Calculated properties

crystal, space group, system, method, result
LaNi2P2, I4/mmm, "(001) surface, ending in half a plane of La over P", DFT-r2SCAN, perpendicular relaxation of the outermost lanthanum atoms away from the slab's central plane -0.36 Å
YMgFe2, R3m, -, DFT-r2SCAN, total magnetic moment per atom 0.0 μB/atom
intermetallic BaNiIrGa, "R3m, #160", -, DFT-r2SCAN, (ρλ)_max (worst transport axis) 108 ×10⁻¹⁶ Ω m²
intermetallic Ta5VRh2, "P-4m2, #115", -, DFT-r2SCAN, EFG Vzz (V) -0.50 ×10²¹ V/m²; EFG asymmetry parameter η at the V site 0.00; magnitude of the V quadrupole coupling constant 0.625 MHz; highest pure quadrupole resonance frequency of vanadium 0.134 MHz; EFG Vzz (Rh) 1.72 ×10²¹ V/m²; EFG asymmetry parameter η at the Rh site 0.40